First-principles data

Within r2SCAN+rVV10, Tm2Te3 (Fddd) is found to have an electron DOS effective mass of 0.84 m_e, a Nc at room temperature of 1.9e+19 cm⁻³, an energy separation between the two lowest conduction bands of 0.00 eV, an effective mass of holes of 0.46 m_e, a valence band DOS mass of 0.87 m_e and an effective density of states in the valence band at room temperature of 2.1e+19 cm⁻³.